monoclinic Lu2Mo3O12 (space group C2/c, #15) was studied in r²SCAN, where its cell volume V equals 877.2 Å³, its number of atoms in the cell equals 68 and its volume per atom equals 12.90 Å³.
2H-WSe2 (space group P63/mmc, #194) was studied in optB86b-vdW, where its cell volume V (6 atoms) equals 123.7 Å³.
Within r²SCAN, tetragonal Mn3SiH (space group P4mm, #99) is found to have a cell volume V (Z = 1) of 50.65 Å³.
tetragonal Ga2SiSe (space group I-42d, #122) was studied in GGA-PBEsol, where its cell volume V equals 373.1 Å³ and its number of formula units Z equals 4.
YScPdAg (space group P4mm) was studied in r²SCAN, where its cell volume V equals 82.80 Å³ and its number of formula units Z equals 1.
In4ZrSe6 (space group P-3m1) was studied in r2SCAN+rVV10, where its cell volume V equals 312.0 Å³, its number of formula units Z equals 1 and its volume per atom equals 28.36 Å³.
tetragonal NbGeO4 (space group I-4, #82) was studied in r²SCAN, where its cell volume V (Z = 2) equals 259.4 Å³.
Within MS-B86bl, cubic LiLuNiPb (space group F-43m, #216) is found to have a cell volume V of 277.6 Å³, a number of atoms in the cell of 16 and a volume per atom of 17.35 Å³.
Within r²SCAN, trigonal GaAl5Sb6 (space group P3m1, #156) is found to have a cell volume V (12 atoms) of 352.4 Å³ and a volume per atom of 29.37 Å³.
Within MACE-MPA-0 (machine-learned potential), HgCoS2 (space group R-3m) (remark: doubtful: it relaxed to a cell whose proportions differ from the given one's by over 8%) is found to have a cell volume V (hexagonal axes, Z = 3) of 240.5 Å³.
Within r²SCAN, orthorhombic KLiO (space group Cmce, #64) is found to have a cell volume V (24 atoms) of 348.8 Å³ and a volume per atom of 14.54 Å³.
orthorhombic K2CuNbS4 (space group Fddd, #70) was studied in r2SCANh, where its cell volume V equals 1695 Å³, its number of formula units Z equals 8 and its volume per atom equals 26.49 Å³.
Within PET-MAD-S 1.6 (machine-learned potential), orthorhombic AuCuSn2 (space group Pmma, #51) is found to have a cell volume V of 167.4 Å³ and a number of formula units Z of 2.
Within SCAN, orthorhombic Cs2ZnSn (space group Cmcm, #63) is found to have a cell volume V of 699.6 Å³ and a number of atoms in the cell of 16.
Within r²SCAN, Zr2TlC MAX phase is found to have a cell volume V (Z = 2) of 148.5 Å³ and a volume per atom of 18.56 Å³.
LiNbO3-type FeScO3 was studied in GGA-PBE, where its cell volume V (hexagonal axes) equals 330.9 Å³ and its number of atoms in the cell equals 30.
Within MACE-MPA-0 (machine-learned potential), orthorhombic Cd2AlNO2 (space group Cmc21, #36) is found to have a cell volume V of 342.3 Å³ and a number of formula units Z of 4.
Within MACE-MPA-0 (machine-learned potential), orthorhombic Ti5Pt (space group Cmmm, #65) is found to have a cell volume V of 196.3 Å³ and a number of atoms in the cell of 12.
Al3BAsP3 (space group Cm) was studied in GGA-PBEsol, where its cell volume V equals 298.6 Å³, its number of formula units Z equals 2 and its volume per atom equals 18.66 Å³.
Sn2Ge3S2Te3 (space group Cm) was studied in HSE, where its cell volume V equals 537.9 Å³ and its number of formula units Z equals 2.
monoclinic Cu3AgCd2Si2Se4Te4 (space group C2, #5) was studied in GGA-PBEsol, where its cell volume V (Z = 2) equals 810.7 Å³.
Within GGA-PBEsol, orthorhombic Bi2Se2Te (space group Immm, #71) is found to have a cell volume V of 333.5 Å³ and a number of formula units Z of 2.
Within r²SCAN, cubic BaFeO3 (space group Pm-3m, #221) is found to have a cell volume V of 61.21 Å³ and a number of formula units Z of 1.
Within r²SCAN, tetragonal Sr2Pt3InSi4 (space group P-4m2, #115) is found to have a cell volume V of 191.8 Å³ and a number of atoms in the cell of 10.
Within GGA-PBEsol, rhombohedral Be2Pb3S3Se2 (space group R-3m, #166) is found to have a cell volume V (hexagonal axes) of 616.4 Å³, a number of formula units Z of 3 and a volume per atom of 20.55 Å³.
tetragonal LaCuNb2O7Br (space group P4/mmm, #123) was studied in r²SCAN, where its cell volume V equals 177.1 Å³, its number of atoms in the cell equals 12 and its volume per atom equals 14.76 Å³.
Within LAK, Sr2CdGe2OS6 (space group P-421m) is found to have a cell volume V (24 atoms) of 598.6 Å³.
monoclinic LaSbAs2 (space group Cm, #8) was studied in r2SCAN+rVV10, where its cell volume V equals 210.2 Å³ and its number of atoms in the cell equals 8.
Within r²SCAN, monoclinic W2SiO6 (space group P21, #4) is found to have a cell volume V (Z = 8) of 811.4 Å³.
Sc3AlB4 (space group Pmmm) was studied in r²SCAN, where its cell volume V (Z = 1) equals 97.28 Å³ and its volume per atom equals 12.16 Å³.
Within GFN1-xTB (tight binding), tetragonal ZrSi5N8 (space group I-4, #82) is found to have a cell volume V (Z = 2) of 308.7 Å³ and a volume per atom of 11.02 Å³.
Within MACE-MPA-0 (machine-learned potential), monoclinic AuGeTe4 (space group C2/m, #12) is found to have a cell volume V (12 atoms) of 338.6 Å³ and a volume per atom of 28.22 Å³.